First-principles data

Ir3Sn4 [#2] / r²SCAN / density of states within about 0.4 eV of the Fermi level 0.478 states/eV per atom
Ta2RuCo2Ni3 [#38] / GGA-PBEsol / density of states within about 0.4 eV of the Fermi level 0.795 states/eV per atom / spin polarisation near the Fermi level -17.28 % / shear modulus (Hill average) 124.8 GPa / Young's modulus (Hill average) 322.2 GPa / highest zone-centre vibration of the computed cell 278.1 cm⁻¹ / largest spin moment on one atom 0.426 μB